Simulation summary

r2SCAN run on Mg4ZnSn (R-3m, no. 166) finished: electrons per atom (filled shells, Zn 3d) = 10, band centre from the Fermi level (filled shells, Zn 3d) = -7.34 eV, electrons per atom (filled shells, Sn 5s) = 1.8, band centre from the Fermi level (filled shells, Sn 5s) = -7.48 eV, electrons per atom (filled shells, Sn 5p) = 4.5, band centre from the Fermi level (filled shells, Sn 5p) = -2.18 eV
r2SCAN run on ZrTiBi (I4/mmm, no. 139) finished: electrons per atom (filled shells, Bi 6p) = 3.7, band centre from the Fermi level (filled shells, Bi 6p) = -3.90 eV